Computed values

YPd$_{2}$As$_{2}$ (P$\bar{3}$m1), on the lattice of YCu2As2 | GGA-PBEsol | ρ$_{0λ}$ along c 11.14 10⁻¹⁶ Ω m²
HfCuAl (P-6m2) | r²SCAN | ρ$_{0λ}$ along c 10.03 10⁻¹⁶ Ω m²
TiTaZn$_{4}$ (P4/mmm), on the lattice of TiVZn4 | GGA-PBEsol | ρ$_{0λ}$ along c 20.46 10⁻¹⁶ Ω m²
NbNiSi (P4/nmm) | r²SCAN | ρ$_{0λ}$ along c 6.505 10⁻¹⁶ Ω m²
HfN (P6$_{3}$/mmc) | GGA-PBEsol | ρ$_{0λ}$ along c 5.906 10⁻¹⁶ Ω m²
YAg$_{3}$P (P4mm), on the lattice of YPt3P | GGA-PBEsol | ρ$_{0λ}$ along c 17.53 10⁻¹⁶ Ω m²
LaNi$_{2}$P$_{2}$ (I4/mmm), +1% biaxial strain in the (001) plane | GGA-PBEsol | ρ$_{0λ}$ along c 12.33 10⁻¹⁶ Ω m² | E$_{strained}$ − E$_{unstrained}$ 2.331 meV/atom | average in-plane stress (tensile positive) 2.389 GPa
IrPt (P4/mmm) | r2SCAN+rVV10 | ρ$_{0λ}$ along c 3.491 10⁻¹⁶ Ω m²